Within HSE06, a sheet of WSnSeS3 (on the lattice of WReSeS3) is found to have a mean density of states in a window of roughly ±0.2 eV centred on E_F of 0.288 states/eV per atom.

Within HSE06, H8I6N2Re (P4/mnc) is found to have a calculated energy gap of 2.18 eV.

Within r2SCAN+rVV10, AgCsSSe2Zr (P21/m) is found to have a normalized first moment of the occupied Se 4p projected density of states about the VBM of -2.25 eV, a sulfur 3p occupation number per atom of 4.9 and a normalized first moment of the occupied S 3p projected density of states about the VBM of -2.62 eV.

Within MACE-MPA-0 (machine-learned potential), AlNi6Zr (P4/mmm) (at 4 GPa) is found to have a lowest zone-center optical phonon frequency (negative if imaginary) of 130.1 1/cm.

NSc6Zr2(241) surface (C2/c) was studied in r2SCAN, where its specific surface energy equals 1.33 J m-2.

LiPt2 (Fd-3m) was studied in r2SCAN, where its elastic constant C11 equals 216 GPa, its elastic constant C12 equals 117 GPa and its elastic constant C44 equals 99.2 GPa.

Within DD-RSH-CAM, AsHSr (P21/m) (-0.8% biaxial strain in the (010) plane) is found to have a calculated energy gap of 1.42 eV.

the cubic ScSb(100)/tetragonal CuBSe2(101) interface was studied in r2SCAN+rVV10, where its shortest interfacial contact distance equals 2.48 Å and its interface dipole (ID) equals -0.19 eV.